Simulation summary

DFT (PBEsol) predicts that LiPdGaF6 [P-31c] has a volume of the conventional unit cell of 203.9 Å³, a number of formula units Z of 2 and a volume per atom of 11.33 Å³.

DFT (r2SCAN) gives Au2ZnGa2 [P-3m1] a volume of the conventional unit cell (5 atoms) of 89.19 Å³ and a volume per atom of 17.84 Å³.

DFT (PBEsol) predicts that Cu2CdSiS4 [Aem2] has a volume of the conventional unit cell (32 atoms) of 606.3 Å³.

DFT (PBEsol) predicts that K2TaVO6 [Amm2] has a volume of the conventional unit cell (Z = 2) of 245.9 Å³.

DFT (r2SCAN) gives Co3PtCu3 [R3m] a volume of the conventional unit cell (hexagonal axes) of 254.6 Å³ and a number of formula units Z of 3.

r2SCAN+rVV10 predicts that Mo4Al3SiGe4 [Imm2] has a volume of the conventional unit cell of 352.5 Å³ and a number of atoms in the cell of 24.

DFT (r2SCAN) predicts that La4YAg5 [P4/mmm] has a volume of the conventional unit cell (10 atoms) of 269.5 Å³ and a volume per atom of 26.95 Å³.

r2SCAN+rVV10 gives NbNS [Pmmn] a volume of the conventional unit cell (6 atoms) of 103.7 Å³.

MACE-MPA-0 (machine-learned potential) gives barium indate [I4/mmm] a volume of the conventional unit cell (Z = 2) of 323.0 Å³ and a volume per atom of 17.95 Å³.

hybrid DFT (HSE06) predicts that Au2CdI4 [P-42m] has a volume of the conventional unit cell of 265.8 Å³ and a number of formula units Z of 1.

DFT (PBEsol) predicts that Zr3InN [Pm-3m] has a volume of the conventional unit cell of 89.20 Å³ and a number of formula units Z of 1.

RPBE gives chalcopyrite copper gallium selenide a volume of the conventional unit cell (Z = 4) of 376.2 Å³.